First-principles data

Compound, Symmetry, Theory, Result
CoNiSi2, Pmn2_1, optB88-vdW, unit cell volume (8 atoms) 97.69 Å³
RbRu(CO3)2, R-3, r²SCANh, "unit cell volume (hexagonal axes, Z = 3) 392.7 Å³; volume per atom 13.09 Å³"
Co3Nb2O8, P-1, HSE06, conventional cell volume 143.8 Å³; number of atoms in the cell 13
LN-type ZnSnO3, -, PBE, "conventional cell volume (hexagonal axes, 30 atoms) 358.6 Å³"
W2Re2SSe7, P3m1, LDA, conventional cell volume 226.5 Å³; number of formula units Z 1
In2SbP, R3m, rev-vdW-DF2, volume of the conventional unit cell (hexagonal axes) 368.3 Å³; number of formula units Z 3
CoI3, C2/m, rev-vdW-DF2, unit cell volume (16 atoms) 487.4 Å³; volume per atom 30.46 Å³
GaAl6As5P2, R3m, PET-MAD-S 1.6 (machine-learned potential), "unit-cell volume (hexagonal axes, 42 atoms) 932.0 Å³; volume per atom 22.19 Å³"
Bi2GaInO6, P-6m2, SevenNet-0+D3(BJ) (machine-learned potential), conventional cell volume 145.5 Å³; number of atoms in the cell 10
SbAlPAs, Cm, PET-OMat-S+D3(BJ) (machine-learned potential), volume of the unit cell 375.5 Å³; number of atoms in the cell 16; volume per atom 23.47 Å³
V5B2Si, I4/mcm, AM05, unit cell volume 350.3 Å³; number of formula units Z 4
CdZnSn2Sb4, I-4, r²SCAN+rVV10, unit cell volume 523.0 Å³; number of formula units Z 2
Sr24MoSi7O8, Pm, r²SCAN+rVV10, unit-cell volume (40 atoms) 1030 Å³
SrIn2O4, P2_1/m, r2SCAN, unit-cell volume 206.4 Å³; number of atoms in the cell 14
Eu2Ag2Al, Immm, HISS, cell volume V (10 atoms) 269.9 Å³
RbLaZrO4, P-42_1m, r2SCAN, conventional cell volume 465.9 Å³; number of formula units Z 4; volume per atom 16.64 Å³